Calculated properties

Crystal & Symmetry & Theory & Result \\
\hline
Sr₂PtPd₃ & R3̄m & r2SCAN+SOC & volume 20.1 Å³/atom \\
TiGaSi & Cmcm & r²SCAN & bulk modulus 126 GPa \\